Calculated properties

| formula | symmetry | functional | remark | result |
|---|---|---|---|---|
| La6RhIrPt2 | R3 | r2SCAN meta-GGA | - | mean interband ε2 from 800 to 2500 nm 35 |
| Pm-3m YbHg(100) on Ibam SiSe2(010) | - | r2SCAN+rVV10 | - | shortest distance across 2.83 Å; interface dipole -1.33 eV |
| MnGe4Se5 | I4 | r2SCAN meta-GGA | - | volume 22.5 Å³ per atom |
| rokühnite (FeCl2·2H2O) | - | r2SCAN+U+rVV10 | - | distance to the next valence band of its spin 0.79 eV |
| Sc4RhPd2In | R-3m | r2SCAN meta-GGA | - | shear modulus 33.3 GPa; Young's modulus 90.9 GPa; Poisson ratio 0.36; density 6.79 g/cm³; hydrostatic bulk modulus 111 GPa; universal anisotropy index 0.33 |
| Zr3Ni in contact with amorphous SiO2 | - | r2SCAN meta-GGA | a learned potential made the glass | effective work function 3.48 eV; work function of the parted electrode 3.31 eV; unrelaxed work of separation 2.70 J/m² |
| MgCdSn2As4 | I-4 | r2SCAN meta-GGA | - | band edge's slope at 300 K (valence edge at a fixed lattice) 0.15 meV/K; band edge's zero point shift (valence edge at a fixed lattice) 17 meV; band edge's shift at 300 K (valence edge at a fixed lattice) 53 meV |
| YScIn2N4 | P4mm | vdW-DF3-opt1 | - | volume 12.8 Å³ per atom |
| CaAgSn2 | P4/mmm | r2SCAN meta-GGA | - | interband ε2 (0.5 eV) 68; interband ε2 (0.75 eV) 66; interband ε2 (1 eV) 33; interband ε2 (1.25 eV) 25; interband ε2 (1.5 eV) 19; interband ε2 (2 eV) 15 |
| CsBiGeO4 | P21/m | r2SCAN meta-GGA | - | distance to the next valence band 0.00 eV |
| HfCrP | P-62m | r2SCAN meta-GGA | - | shear modulus 111 GPa; Young's modulus 273 GPa; Poisson ratio 0.23; density 9.81 g/cm³; hydrostatic bulk modulus 166 GPa; universal anisotropy index 0.13 |
| Y3Ni4Zn2 | C2/m | r2SCAN meta-GGA | - | states at the Fermi level 0.63 per eV per atom |